Calculated properties

In2SSe2 (Immm) / PET-OMat-S (machine-learned potential) / bulk modulus B: 39 GPa
GaSiO3 (P-31m) / DFT-r2SCAN / bulk modulus B: 159 GPa
hexagonal Cu7Ge2 (copper germanide) (P-62m) / DFT-PBEsol / bulk modulus B: 144 GPa
orthorhombic Co-Pt-Cu compound Co3PtCu3 (Imm2) / PET-OMat-S (machine-learned potential) / bulk modulus B: 174 GPa
AgAuAlAsS4 (P1) / DFT-r2SCAN / bulk modulus B: 36 GPa
C10H5FN2 (P-1) / r2SCAN+rVV10 / bulk modulus B: 13 GPa
orthorhombic Y2GaTe (yttrium gallium telluride) (Cmcm) / r2SCAN+rVV10 / bulk modulus B: 69 GPa
Sr2ZnP (Amm2) / r2SCAN+rVV10 / bulk modulus B: 43 GPa
orthorhombic La-Ru-Cu-Au compound La4RuCuAu2 (Pmm2) / DFT-PBEsol / bulk modulus B: 69 GPa
orthorhombic Y-Ni-Ga compound YNiGa2 (Cmcm) / DFT-r2SCAN / bulk modulus B: 100 GPa
cubic Au-Bi compound AuBi2 (Fm-3m) / r2SCAN+rVV10 / bulk modulus B: 76 GPa
trigonal LiTi8C7O2 (P-3m1) / DFT-r2SCAN / bulk modulus B: 216 GPa